{"formula": "AuBS₂", "sg": "#4", "xc": "DFT-PBEsol", "unit cell volume [Å³]": 139.3, "number of atoms in the cell": 8, "volume per atom [Å³]": 17.42}
{"formula": "MgCuAs", "sg": "#129", "xc": "SevenNet-l3i5 (machine-learned potential)", "unit cell volume (Z = 2) [Å³]": 100.8}
{"formula": "alpha-Li₃N", "xc": "DFT-r2SCAN", "conventional cell volume [Å³]": 43.52, "number of formula units Z": 1, "volume per atom [Å³]": 10.88}
{"formula": "Na2Ti3O7", "sg": "P21/m", "xc": "DFT-r2SCAN", "cell volume (Z = 2) [Å³]": 289.4, "volume per atom [Å³]": 12.06}
{"formula": "Ba₂P₂S₆", "sg": "#14", "xc": "r2SCAN+rVV10", "unit-cell volume [Å³]": 510.2, "number of atoms in the cell": 20}
{"formula": "ErPd₃Si₂", "sg": "#74", "xc": "DFT-r2SCAN", "volume of the conventional unit cell [Å³]": 392.4, "number of formula units Z": 4}
{"formula": "KPdCrF₆", "sg": "#129", "xc": "r2SCAN+U", "unit cell volume (Z = 2) [Å³]": 270.4}
{"formula": "Bi3InS6", "sg": "R3m", "xc": "HSE06+D3", "unit cell volume (hexagonal axes) [Å³]": 714.6, "number of formula units Z": 3, "volume per atom [Å³]": 23.82}
{"formula": "NbMoB₂", "sg": "#38", "xc": "optB88-vdW", "volume of the conventional unit cell (Z = 2) [Å³]": 87.62, "volume per atom [Å³]": 10.95}
{"formula": "Au₃Cu", "sg": "#166", "xc": "PET-MAD-S 1.6 (machine-learned potential)", "volume of the conventional unit cell (hexagonal axes) [Å³]": 197.2, "number of atoms in the cell": 12}
{"formula": "Hf2IrAgSn2", "sg": "R3m", "xc": "PET-OMat-S+D3(BJ) (machine-learned potential)", "conventional cell volume (hexagonal axes) [Å³]": 385.7, "number of atoms in the cell": 18}
{"formula": "Li₂AgSn", "sg": "#216", "xc": "AM05", "volume of the conventional unit cell [Å³]": 273.5, "number of atoms in the cell": 16, "volume per atom [Å³]": 17.09}
{"formula": "Si₃P₄", "sg": "#227", "xc": "DFT-r2SCAN", "volume of the conventional unit cell (56 atoms) [Å³]": 955.7}
{"formula": "In₆AlAs₇", "sg": "#8", "xc": "DFT-PBEsol", "volume of the unit cell (28 atoms) [Å³]": 765.7, "volume per atom [Å³]": 27.35}
{"formula": "AgCu₂InS₄", "sg": "#121", "xc": "PBEsol+D3(BJ)", "volume of the unit cell [Å³]": 310.2, "number of atoms in the cell": 16, "volume per atom [Å³]": 19.39}
{"formula": "Cd2AsCl", "sg": "P3m1", "xc": "MACE-MPA-0+D3(BJ) (machine-learned potential)", "remark": "doubtful: it relaxed to a cell whose proportions differ from the given one's by over 8%", "cell volume [Å³]": 111.4, "number of formula units Z": 1, "volume per atom [Å³]": 27.84}
{"formula": "Hg2Pb2AsP2Sb", "sg": "C2", "xc": "r2SCAN+rVV10", "unit cell volume [Å³]": 471.2, "number of formula units Z": 2}
{"formula": "Tl3InSn3S8", "sg": "R-3m", "xc": "r2SCAN+rVV10", "unit cell volume (hexagonal axes, 45 atoms) [Å³]": 1129}
{"formula": "Hf₂O", "sg": "#162", "xc": "DFT-r2SCAN", "cell volume V (Z = 3) [Å³]": 136.6}
{"formula": "Ca₃GaAs₃", "sg": "#176", "xc": "r2SCAN+rVV10", "unit cell volume [Å³]": 386.1, "number of formula units Z": 2}
{"formula": "Ca₂AgCuAs₂", "sg": "#187", "xc": "MS1", "conventional cell volume [Å³]": 128.9, "number of atoms in the cell": 6}
{"formula": "LiK₂BiI₆", "sg": "#146", "xc": "PET-MAD-S 1.6 (machine-learned potential)", "unit cell volume (hexagonal axes) [Å³]": 1274, "number of formula units Z": 3}
{"formula": "ZrTiO₄", "sg": "#12", "xc": "SevenNet-l3i5 (machine-learned potential)", "cell volume [Å³]": 325.3, "number of atoms in the cell": 24, "volume per atom [Å³]": 13.56}
{"formula": "Sr2MnFeAs2F2", "sg": "P42/nmc", "xc": "DFT-r2SCAN", "volume of the conventional unit cell (16 atoms) [Å³]": 301.4}
{"formula": "SrSeF", "sg": "C2/m", "xc": "r2SCAN+U", "unit cell volume (24 atoms) [Å³]": 525.8, "volume per atom [Å³]": 21.91}
{"formula": "WTi₄C₅", "sg": "#166", "xc": "r2SCAN+rVV10", "unit cell volume (hexagonal axes) [Å³]": 304.1, "number of formula units Z": 3}
{"formula": "Pb₂SbI", "sg": "#156", "xc": "DFT-r2SCAN", "cell volume V [Å³]": 164.8, "number of atoms in the cell": 4}
{"formula": "Sr₄Ag₃Sn", "sg": "#25", "xc": "DFT-PBEsol", "cell volume V (Z = 1) [Å³]": 250.4, "volume per atom [Å³]": 31.30}
{"formula": "Al₅InAs₄Sb₂", "sg": "#21", "xc": "SevenNet-l3i5 (machine-learned potential)", "unit-cell volume (Z = 2) [Å³]": 646.7}
{"formula": "ScInN₂", "sg": "#123", "xc": "MACE-MPA-0+D3(BJ) (machine-learned potential)", "volume of the conventional unit cell (4 atoms) [Å³]": 47.81}
{"formula": "Ho₂Ni₁₂As₇", "sg": "#174", "xc": "DFT-r2SCAN", "unit-cell volume [Å³]": 282.9, "number of atoms in the cell": 21, "volume per atom [Å³]": 13.47}
{"formula": "Sr₂NbMoO₆", "sg": "#5", "xc": "DFT-r2SCAN", "conventional cell volume [Å³]": 520.0, "number of formula units Z": 4}